Calculated properties

Q: What does r²SCAN give for YRuRhGa2 (I-4m2)?
A: The small-sphere absorption in water over the 400–700 nm range is 20 μm²/μm³ and the small-sphere absorption in water over the 700–1350 nm range is 5.5 μm²/μm³.

Task: estimate the r²SCAN result for Ta₃AlB₈ (P6/mmm).
Answer: small-sphere absorption in water over the 400–700 nm range 15 μm²/μm³ and small-sphere absorption in water over the 700–1350 nm range 4.4 μm²/μm³

Task: estimate the r²SCAN result for TiFePtAl (F4̄3m).
Answer: small-sphere absorption in water over the 400–700 nm range 10 μm²/μm³ and small-sphere absorption in water over the 700–1350 nm range 4.9 μm²/μm³

Q: What does r²SCAN give for YCuPH (P4/nmm)?
A: The small-sphere absorption in water over the 400–700 nm range is 13 μm²/μm³ and the small-sphere absorption in water over the 700–1350 nm range is 2.5 μm²/μm³.

Q: What does r²SCAN give for Ni₂PtCu₅ (I4/mmm)?
A: The small-sphere absorption in water over the 400–700 nm range is 18 μm²/μm³ and the small-sphere absorption in water over the 700–1350 nm range is 4.3 μm²/μm³.

Task: estimate the r²SCAN result for La₂Pt₄ZnGa₃ (P4̄m2).
Answer: small-sphere absorption in water over the 400–700 nm range 21 μm²/μm³ and small-sphere absorption in water over the 700–1350 nm range 5.8 μm²/μm³